First-principles data

According to r²SCAN, hexagonal Ba3 In1 (P6_3/mmc) has a resistivity–mean free path product along the worst axis of 91.4 ×10⁻¹⁶ Ω m² and a transport spin polarization P_t of 23 %. According to r²SCAN, MoCoAs (Pnma) has a resistivity–mean free path product along the worst axis of 43.5 ×10⁻¹⁶ Ω m² and a transport spin polarization P_t of 53 %. At the r²SCAN level, tetragonal Ba1 Pt1 Sn3 (I4mm) shows a resistivity–mean free path product along the worst axis of 25.6 ×10⁻¹⁶ Ω m². According to r²SCAN, tetragonal Mo3 Nb1 V2 (P4/mmm) has a resistivity–mean free path product along the worst axis of 8.82 ×10⁻¹⁶ Ω m². According to r²SCAN, orthorhombic Ca3 Zn1 (Pnma) has a resistivity–mean free path product along the worst axis of 28.5 ×10⁻¹⁶ Ω m². According to r²SCAN, Y2Ir3Ga9 (Cmcm) has a resistivity–mean free path product along the worst axis of 39.6 ×10⁻¹⁶ Ω m². At the r²SCAN level, hexagonal Hf3 Ni1 Sb2 Ti3 (P-62m) shows a resistivity–mean free path product along the worst axis of 51.9 ×10⁻¹⁶ Ω m². According to r²SCAN, orthorhombic Al4 Ni2 Sc1 Zr1 (Amm2) has a resistivity–mean free path product along the worst axis of 93.4 ×10⁻¹⁶ Ω m². According to r²SCAN, tetragonal B2 In1 Mg2 Rh5 (P4/mbm) has a resistivity–mean free path product along the worst axis of 28.1 ×10⁻¹⁶ Ω m². At the r²SCAN level, trigonal Ce1 Cu2 Si2 Y1 (P-3m1) shows a resistivity–mean free path product along the worst axis of 93.2 ×10⁻¹⁶ Ω m² and a transport spin polarization P_t of 4 %. According to r²SCAN, tetragonal Ac1 B4 Co4 Y1 (P4/mmm) has a resistivity–mean free path product along the worst axis of 19.3 ×10⁻¹⁶ Ω m². According to r²SCAN, MoZn (I4/mmm) has a resistivity–mean free path product along the worst axis of 29.5 ×10⁻¹⁶ Ω m². According to r²SCAN, tetragonal Cu4 Pd15 Sc1 (P4/mmm) has a resistivity–mean free path product along the worst axis of 13.4 ×10⁻¹⁶ Ω m². At the r²SCAN level, tetragonal La3 Mg2 Zn1 (P4/mmm) shows a resistivity–mean free path product along the worst axis of 23.5 ×10⁻¹⁶ Ω m². At the r²SCAN level, rhombohedral Ga1 Hf2 N1 (R-3m) shows a resistivity–mean free path product along the worst axis of 15.7 ×10⁻¹⁶ Ω m². According to r²SCAN, tetragonal Ga6 Hf1 Zr1 (P4/mmm) has a resistivity–mean free path product along the worst axis of 9.38 ×10⁻¹⁶ Ω m². At the r2SCAN+rVV10 level, Sc4Te4Se (C2/m) shows a resistivity–mean free path product along the worst axis of 40.4 ×10⁻¹⁶ Ω m². At the r²SCAN level, orthorhombic Ge1 Se4 Y5 (Immm) shows a resistivity–mean free path product along the worst axis of 23.0 ×10⁻¹⁶ Ω m². At the r²SCAN level, orthorhombic Ga1 Hf5 (Cmmm) shows a resistivity–mean free path product along the worst axis of 17.3 ×10⁻¹⁶ Ω m². At the r²SCAN level, monoclinic Ga2 Ni1 Y2 (C2/m) shows a resistivity–mean free path product along the worst axis of 64.4 ×10⁻¹⁶ Ω m². At the r²SCAN level, tetragonal Ga1 Ti1 Zr2 (P4/mmm) shows a resistivity–mean free path product along the worst axis of 30.4 ×10⁻¹⁶ Ω m². According to r²SCAN, orthorhombic In7 La3 (Cmmm) has a resistivity–mean free path product along the worst axis of 32.2 ×10⁻¹⁶ Ω m². At the r²SCAN level, tetragonal Ni8 P1 (I4/mmm) shows a resistivity–mean free path product along the worst axis of 8.86 ×10⁻¹⁶ Ω m² and a transport spin polarization P_t of 13 %. According to r²SCAN, orthorhombic Co5 Fe2 Ge1 (Pbam) has a resistivity–mean free path product along the worst axis of 16.6 ×10⁻¹⁶ Ω m² and a transport spin polarization P_t of 71 %. At the r²SCAN level, tetragonal Ga1 Hf2 Nb1 (P4/mmm) shows a resistivity–mean free path product along the worst axis of 21.8 ×10⁻¹⁶ Ω m². According to r²SCAN, IrCu2Zn8 (Immm) has a resistivity–mean free path product along the worst axis of 20.3 ×10⁻¹⁶ Ω m². According to r²SCAN, tetragonal Ga1 Nb14 W1 (P4/mmm) has a resistivity–mean free path product along the worst axis of 7.84 ×10⁻¹⁶ Ω m². According to r2SCAN+rVV10, Y6NiTe2 (P-62m) has a resistivity–mean free path product along the worst axis of 113 ×10⁻¹⁶ Ω m². According to r²SCAN, LaNi6Ga4 (P-6m2) has a resistivity–mean free path product along the worst axis of 17.0 ×10⁻¹⁶ Ω m². According to r²SCAN, rhombohedral In1 Ni8 Zr3 (R3m) has a resistivity–mean free path product along the worst axis of 18.7 ×10⁻¹⁶ Ω m² and a transport spin polarization P_t of 27 %. According to r²SCAN, Yb2Ni7 (R-3m) has a resistivity–mean free path product along the worst axis of 16.4 ×10⁻¹⁶ Ω m² and a transport spin polarization P_t of 53 %. At the r²SCAN level, rhombohedral Co9 Mn1 Ti2 (R3m) shows a resistivity–mean free path product along the worst axis of 26.4 ×10⁻¹⁶ Ω m² and a transport spin polarization P_t of 44 %.